First-principles data

r2SCAN with spin–orbit coupling predicts that conduction electrons in monoclinic cobalt diarsenide (remark: The undoped crystal's own electrons and holes change the coefficient by 10 μV/K or more up to 10¹⁸ per cm³ at 300 K, up to 10²⁰ at 600 K and up to 10²⁰ at 900 K, and the second set's often at heavier doping and lower temperature too. Those values hang on the gap, and on giving electrons and holes the same relaxation time. r2SCAN usually makes a gap too narrow. HSE06 gives these bands a gap of 0.28 eV) has a S (300 K, doping 1e+18 cm⁻³) of -395 uV/K, a S (300 K, doping 1e+19 cm⁻³) of -440 uV/K, a S (300 K, doping 1e+20 cm⁻³) of -262 uV/K and a S (300 K, doping 1e+21 cm⁻³) of -114 uV/K. r2SCAN with spin–orbit coupling predicts that electrons in RbSbS2 [P-1] has a S (300 K, doping 1e+18 cm⁻³) of -617 uV/K, a S (300 K, doping 1e+19 cm⁻³) of -419 uV/K, a S (300 K, doping 1e+20 cm⁻³) of -225 uV/K and a S (300 K, doping 1e+21 cm⁻³) of -66 uV/K. HSE06 with spin–orbit coupling gives holes in tetragonal ZrIn₂Br₆ [P4/mnc] a S (300 K, doping 1e+18 cm⁻³) of 586 uV/K, a S (300 K, doping 1e+19 cm⁻³) of 389 uV/K, a S (300 K, doping 1e+20 cm⁻³) of 199 uV/K and a S (300 K, doping 1e+21 cm⁻³) of 50 uV/K. HSE06 with spin–orbit coupling gives electrons in ZnSb2O6 [P42/mnm] a S (300 K, doping 1e+18 cm⁻³) of -322 uV/K, a S (300 K, doping 1e+19 cm⁻³) of -142 uV/K and a S (300 K, doping 1e+20 cm⁻³) of -38 uV/K. HSE06 with spin–orbit coupling gives holes in monoclinic Sn₂Cd₂AsP₃ [C2] a S (300 K, doping 1e+18 cm⁻³) of 420 uV/K, a S (300 K, doping 1e+19 cm⁻³) of 246 uV/K, a S (300 K, doping 1e+20 cm⁻³) of 120 uV/K and a S (300 K, doping 1e+21 cm⁻³) of 45 uV/K. HSE06 with spin–orbit coupling predicts that electrons in YCuOSe [P4/nmm] has a S (300 K, doping 1e+18 cm⁻³) of -330 uV/K, a S (300 K, doping 1e+19 cm⁻³) of -150 uV/K and a S (300 K, doping 1e+20 cm⁻³) of -43 uV/K. r2SCAN with spin–orbit coupling predicts that electrons in Tm(HCO2)3 [R3m] has a S (300 K, doping 1e+18 cm⁻³) of -586 uV/K, a S (300 K, doping 1e+19 cm⁻³) of -389 uV/K, a S (300 K, doping 1e+20 cm⁻³) of -200 uV/K and a S (300 K, doping 1e+21 cm⁻³) of -62 uV/K. r2SCAN with spin–orbit coupling predicts that conduction electrons in monoclinic Cd₂Mg₂Te₃Se [C2] has a S (300 K, doping 1e+18 cm⁻³) of -267 uV/K, a S (300 K, doping 1e+19 cm⁻³) of -102 uV/K and a S (300 K, doping 1e+20 cm⁻³) of -27 uV/K.